First-principles data

When Cs2CdSeS (space group Ima2, orthorhombic) is calculated with DFT-PBEsol, the unit-cell volume is 711.0 Å³, the number of formula units Z is 4 and the volume per atom is 35.55 Å³.
We ran DFT-PBE on 15R-zinc sulfide (space group R3m, rhombohedral) and found that its volume of the unit cell (hexagonal axes, Z = 15) is 605.7 Å³.
When osmium monoboride (space group I41md, tetragonal) is calculated with DFT-r2SCAN, the unit-cell volume is 82.93 Å³, the number of atoms in the cell is 8 and the volume per atom is 10.37 Å³.
We ran MACE-MPA-0 (machine-learned potential) on PbCaHf2O6 (lead calcium hafnium oxide) (space group I-42m, tetragonal) and found that its volume of the conventional unit cell is 273.1 Å³ and its number of formula units Z is 2.